| Crystal | Space group | Theory | Remark | Result |
|---|---|---|---|---|
| trigonal LiTlGeF6 | P312 | r2SCAN+SOC | - | volume of the conventional unit cell (9 atoms) 138.2 Å³ |
| LiLuCu2F8 | I422 | r2SCAN+U | - | unit-cell volume (24 atoms) 273.4 Å³; volume per atom 11.39 Å³ |
| Li2V(PO4)F | C2/c | r2SCAN+U | - | unit-cell volume 387.7 Å³; number of formula units Z 4 |
| double hexagonal close-packed lanthanum metal | - | r²SCAN | - | volume of the conventional unit cell 149.0 Å³; number of atoms in the cell 4 |
| MgCdSnS3 | P3m1 | LDA | - | volume of the unit cell 118.5 Å³; number of atoms in the cell 6; volume per atom 19.75 Å³ |
| rhombohedral SrAl2SnO6 | R32 | GGA-PBEsol | - | unit cell volume (hexagonal axes) 312.1 Å³; number of formula units Z 3; volume per atom 10.40 Å³ |
| monoclinic C6H4KNO3 | P21/c | r2SCAN+rVV10 | - | volume of the unit cell 641.4 Å³; number of formula units Z 4 |
| monoclinic Ga4SnSe7 | Pc | PBE+D3 | D3 may have made this false | unit cell volume (Z = 2) 633.1 Å³ |
| monoclinic Sr5Ru2N6 | C2/c | r²SCAN | - | conventional cell volume (52 atoms) 918.8 Å³ |
| monoclinic SnMnS3 | P21/m | PET-OMat-S (machine-learned potential) | - | unit cell volume 232.8 Å³; number of formula units Z 2 |
| NiAs-type nickel bismuthide | P63/mmc | r²SCAN | - | unit cell volume 76.99 Å³; number of formula units Z 2 |
| monoclinic C22H14Cl2O | Pc | r2SCAN+rVV10 | - | unit cell volume 819.0 Å³; number of formula units Z 2 |
| orthorhombic HfZrS4 | Cmmm | SevenNet-0 (machine-learned potential) | - | unit-cell volume (12 atoms) 279.2 Å³ |
| monoclinic BaPb4SnS6 | C2/m | WC | - | volume of the unit cell (Z = 2) 643.7 Å³ |
| wurtzite indium monoarsenide | - | GFN1-xTB (tight binding) | - | cell volume (Z = 2) 112.4 Å³ |
| tetragonal BaCoS2 | P4/nmm | r²SCAN | - | unit cell volume (Z = 2) 179.8 Å³ |
| monoclinic Nb2NiAs | P21/m | r²SCAN | - | unit cell volume 122.8 Å³; number of atoms in the cell 8 |
| La3PbN | Pm-3m | GGA-PBE | - | conventional cell volume (5 atoms) 135.7 Å³; volume per atom 27.14 Å³ |
| Zr3Nb2Ge3 | P63/mcm | r²SCAN | - | cell volume (16 atoms) 297.6 Å³ |
| triclinic Hf2SnSTe3Se2 | P1 | rVV10 | - | volume of the conventional unit cell 272.2 Å³; number of atoms in the cell 9 |
| rhombohedral CrAl5 | R-3c | PET-OMat-S (machine-learned potential) | - | volume of the conventional unit cell (hexagonal axes) 534.7 Å³; number of atoms in the cell 36 |
| tetragonal In2TeS2 | I41md | r²SCAN | - | unit cell volume 644.8 Å³; number of atoms in the cell 20 |
| monoclinic C7H12O10SZn | Cc | r2SCAN+rVV10 | - | unit-cell volume 1164 Å³; number of atoms in the cell 124; volume per atom 9.390 Å³ |
| monoclinic Si4As2S11 | Cm | r²SCAN | - | cell volume (34 atoms) 1336 Å³ |